At the DFT-r2SCAN level, Si1 Ta1 Ti1 (space group Fmmm, No. 69) shows a volume of the unit cell (24 atoms) of 377.0 Å³ and a volume per atom of 15.71 Å³.
According to r2SCAN+U, Fe1 O5 Sc1 Ta1 (space group P2_1/c, No. 14) has a unit cell volume of 375.4 Å³, a number of atoms in the cell of 32 and a volume per atom of 11.73 Å³.